Simulation summary

Sc3AlO6 (space group Cmc21), temperature: 300, mass of: Sc, mass: 138.9 / Boltzmann equation in r2SCAN, with Sc's mass set to 138.9 / directionally averaged κL at room temperature from the r2SCAN phonon BTE with one element's mass altered 3.96 W/(m K) / maximum directional κL at room temperature from the r2SCAN phonon Boltzmann transport equation with one element's mass modified 5.13 W/(m K) / r2SCAN BTE phonon thermal conductivity κph in the direction of poorest heat conduction at room temperature, with one element assigned a different mass 2.81 W/(m K) / ratio of κph along the most conductive direction to that along the least conductive at room temperature with one element assigned a different mass (Boltzmann transport, r²SCAN meta-GGA) 1.82 / mean phonon thermal conductivity of the isotopically pure crystal at room temperature from the Boltzmann transport equation in r2SCAN, with the mass of one element altered 3.96 W/(m K) / mean relative phonon linewidth at room temperature (BTE, r2SCAN, one element's mass changed) 2.55 %
Pt2Y6S (space group P2_1/c, #14) / r²SCAN / volume 26.4 A^3/atom
AmPaBa2O6 (space group R-3m, #166) / r²SCAN / largest local spin moment inside an integration sphere 5.32 Bohr magnetons
tetragonal In(101)/cubic LuPd(110) / r2SCAN+rVV10 / interface separation energy 1.82 J/m2 / d_min (film–substrate) 2.69 Å / contact potential difference V_CPD 0.401 eV